We ran r²SCAN on tetragonal ZnVTi2 [P4/mmm] and found that its on-site magnetic moment m_V is 2.07 Bohr magnetons. We ran r²SCAN on cubic Mn4LaP12 [Im-3] and found that its on-site magnetic moment m_La is -0.16 Bohr magnetons, its on-site magnetic moment m_Mn is 1.55 Bohr magnetons and its on-site magnetic moment m_P is -0.07 Bohr magnetons. When triclinic C8H11ClCuN2O3S [P-1] is calculated with r2SCAN+rVV10, the on-site magnetic moment m_Cu is 0.64 Bohr magnetons and the on-site magnetic moment m_Cl is 0.06 Bohr magnetons. When monoclinic ZrNp2Rb2S6 [C2/m] is calculated with r2SCAN+rVV10, the on-site magnetic moment m_Np is 3.57 Bohr magnetons and the on-site magnetic moment m_Zr is 0.11 Bohr magnetons. We ran r2SCAN+rVV10 on monoclinic UMnK2Te4 [P2/m] and found that its on-site magnetic moment m_Mn is 4.52 Bohr magnetons and its on-site magnetic moment m_U is 2.28 Bohr magnetons. We ran r²SCAN on orthorhombic La3CmO7 [Cmcm] and found that its site-projected magnetic moment of curium is 5.05 Bohr magnetons. When rhombohedral Co2HfThH6 [R-3m] is calculated with r²SCAN, the on-site magnetic moment m_Hf is -0.05 Bohr magnetons and the on-site magnetic moment m_Co is 1.06 Bohr magnetons. We ran r²SCAN on trigonal RuLiCsF6 [P312] and found that its on-site magnetic moment m_Ru is 1.20 Bohr magnetons and its on-site magnetic moment m_F is 0.06 Bohr magnetons.